When SnGeO4 (#11) is calculated with DFT-PBEsol, the cell volume is 146.1 Å³, the number of atoms in the cell is 12 and the volume per atom is 12.18 Å³.

We ran DFT-r2SCAN on ZnCN2 (#166) and found that its cell volume (hexagonal axes) is 127.1 Å³ and its number of atoms in the cell is 12.

We ran PBE+U on Rb4MgMn3F12 (#229) and found that its cell volume (Z = 2) is 620.0 Å³.

We ran DFT (LDA) on In4GeSb2Se (#121) and found that its cell volume is 491.4 Å³ and its number of atoms in the cell is 16.